Simulation summary

| Crystal | Symmetry | Functional | Result |
|---|---|---|---|
| GaPtRh₃Si₃ | No. 146 | DFT (PBE) | total spin moment per formula unit 0.00 μB |
| triiron tetraoxide (Fe₃O₄) | No. 40 | r2SCAN+U | M_tot per f.u. 0.00 μ_B |